First-principles data

Task: estimate the PBEsol result for Mg3Hf2TiIr3Al3 in Imm2, #44 ((001) in-plane biaxial strain of -0.75%).
Answer: volume 16 Å³/atom

Q: What does r2SCAN give for K4TlY3O8 in R-3m?
A: The me* (∥ ab) is 0.35 m₀ and the me*[001] is 0.72 m₀.

Task: estimate the HSE06 result for a neutral vacancy on the mercury sublattice in AgCuHgSnTe4 in I-4, #82 (supercell of 32 atoms).
Answer: calculated width of the largest electronic gap close to EF 0.376 eV and calculated E_gap (HOMO-LUMO) 0.000 eV

Q: What does HSE06 give for cobalt on the lanthanum site in hexagonal lanthana?
A: The (3-/2-) charge transition level above the VBM is 4.71 eV and the (3-/2-) charge transition level below the CBM is 0.57 eV.

Q: What does r2SCAN give for intermetallic Co4Ni5 in I4/mmm, #139?
A: The Fermi-level density of states is 0.93 per eV per atom.

Task: estimate the HSE06 result for Ca3BN3 in P4/mmm, #123.
Answer: calculated energy band gap 1.4 eV

Task: estimate the r2SCAN+rVV10 result for C10H14N2O5 in P1, #1.
Answer: E above hull 185 meV per atom, E_coh per atom 4.72 eV per atom and ρ 1.54 g cm⁻³

Task: estimate the r2SCAN, harmonic result for the yttrium scandium aluminum nitride Y7Sc4AlN12 in Pm, #6.
Answer: min ω_opt(Γ) (r2SCAN, < 0 if imaginary) 112 1/cm, r2SCAN wavenumber of the highest optical mode at Γ excluding the non-analytical term 619 1/cm, DFT (r2SCAN) frequency of the lowest-lying period-doubling lattice mode (imaginary taken as negative) 67 1/cm, r2SCAN most negative phonon frequency (0 if no imaginary modes) 0 1/cm, upper limit of the r2SCAN phonon spectrum 635 1/cm and r²SCAN mean phonon frequency 329 1/cm

Task: estimate the r2SCAN+D3(BJ) result for CuNCO in Cmcm, #63.
Answer: lowest zone-center optical phonon frequency (negative if imaginary) -85.33 1/cm

Q: What does r2SCAN give for the titanium tantalum aluminum carbide TiTa2AlC2 in P63/mmc, #194?
A: The ρ is 9.89 g cm⁻³, the decomposition energy (negative if stable) is -12 meV per atom, the E_coh per atom is 7.31 eV per atom and the DOS at EF is 0.23 per eV per atom.

Task: estimate the r2SCAN result for intermetallic Ba2ZnGa5 in Cmcm, #63.
Answer: absorption cross section per unit volume of a small sphere in water from 400 to 700 nm 13 μm²/μm³ and absorption cross section per unit volume of a small sphere in water from 700 to 1350 nm 4.5 μm²/μm³

Q: What does r2SCAN+rVV10 give for the rubidium zinc antimonide RbZnSb in P-6m2, #187?
A: The formation energy is -0.5 eV per atom.

Task: estimate the r2SCAN+rVV10 result for the tungsten molybdenum selenide WMo2Se6 in P-6m2, #187 (remark: without LO-TO splitting).
Answer: top zone-centre optical mode 355 1/cm

Task: estimate the r2SCAN result for HfCo2B2 in I4/mmm.
Answer: Hf 5d PDOS at EF (states/eV/Hf atom) 0.35, Co 3d PDOS at EF (states/eV/Co atom) 0.45 and B 2p PDOS at EF (states/eV/B atom) 0.12

Q: What does LDA give for the lanthanum manganese bismuth oxide LaMnBiO6 in P312, #149 (remark: not the ground state)?
A: The volume is 14 Å³/atom.

Q: What does LAK give for rock-salt LaS in Fm-3m (remark: without LO-TO splitting)?
A: The top zone-centre optical mode is 242 1/cm.